Calculations on Ba₂Cd₃Ge (barium cadmium germanide) (space group #166) with GGA-PBEsol yield a conventional cell volume (hexagonal axes, 18 atoms) of 486.7 Å³.
Calculations on intermetallic UIr₃ (space group #221) with r²SCAN yield a conventional cell volume (Z = 1) of 65.40 Å³.
With GGA-PBE, we obtain for fcc Al a cell volume (4 atoms) of 66.07 Å³.
Calculations on intermetallic Ca₂Pd₂Mg (space group #71) with r²SCAN+D3(BJ)-ATM yield a cell volume (Z = 2) of 222.7 Å³.
Calculations on rocksalt AsSc with r²SCAN+rVV10 yield a conventional cell volume (8 atoms) of 162.6 Å³.
Calculations on Sr2Ag(PO4)2 (space group C2/m) with r²SCAN yield a unit-cell volume (26 atoms) of 386.1 Å³.
Calculations on AsEuO₄ (space group #141) with r²SCAN yield a volume of the unit cell (24 atoms) of 330.2 Å³ and a volume per atom of 13.76 Å³.
With revTPSS, we obtain for rocksalt CTa a unit-cell volume of 88.00 Å³, a number of atoms in the cell of 8 and a volume per atom of 11.00 Å³.
With r²SCAN+rVV10, we obtain for half-Heusler LuPtBi (space group F-43m) a cell volume of 286.2 Å³ and a number of atoms in the cell of 12.
Calculations on BeCu₂SiTe₄ (space group #82) with PET-OMat-S (machine-learned potential) yield a cell volume of 407.1 Å³ and a number of atoms in the cell of 16.
With SevenNet-l3i5 (machine-learned potential), we obtain for intermetallic Eu₂Pt (space group #225) a volume of the conventional unit cell (Z = 4) of 377.4 Å³.
With r²SCAN, we obtain for YAlSi (space group I41md) a unit cell volume (Z = 4) of 243.5 Å³.